{"formula": "monoclinic BiSbS3", "sg": "C2", "xc": "DFT (PBEsol)", "unit cell volume [Å³]": 487.1, "number of formula units Z": 4, "volume per atom [Å³]": 24.36}
{"formula": "orthorhombic V6GaSn", "sg": "Amm2", "xc": "DFT (r2SCAN)", "unit cell volume [Å³]": 235.4, "number of atoms in the cell": 16}
{"formula": "Ta3RuCN3", "sg": "Pm", "xc": "DFT (PBEsol)", "cell volume (Z = 1) [Å³]": 85.24}
{"formula": "rhombohedral Ga2Al3PSb4", "sg": "R3m", "xc": "DFT (PBEsol)", "conventional cell volume (hexagonal axes, 30 atoms) [Å³]": 813.6}
{"formula": "monoclinic CoPd3Cu", "sg": "C2/m", "xc": "DFT (r2SCAN)", "cell volume (Z = 4) [Å³]": 272.4}
{"formula": "monoclinic SmLu3Al2O9", "sg": "P2_1/c", "xc": "DFT (r2SCAN)", "unit cell volume (60 atoms) [Å³]": 796.2, "volume per atom [Å³]": 13.27}
{"formula": "monoclinic CuBr2", "sg": "C2/m", "xc": "r2SCAN+rVV10", "cell volume (Z = 2) [Å³]": 149.8}
{"formula": "RbAcSiSe4", "sg": "P21/m", "xc": "r2SCAN+rVV10", "unit-cell volume [Å³]": 429.8, "number of formula units Z": 2}